Within r²SCAN, YScO3 in Pmn21 is found to have a heat of formation of -3.72 eV/atom.
Within r²SCAN, CaO$_2$ in C2/c, #15 is found to have a heat of formation of -2.16 eV/atom. Experiment gives CaO2 (C11, I4/mmm) a formation enthalpy of -652.7 kJ/mol (298.15 K).
Within r²SCAN, Sb$_2$P$_5$O$_{16}$ in Pc, #7 is found to have a heat of formation of -2.03 eV/atom.
Within r2SCAN+rVV10, Ba$_2$OI$_2$ in Ibam, #72 is found to have a heat of formation of -2.51 eV/atom.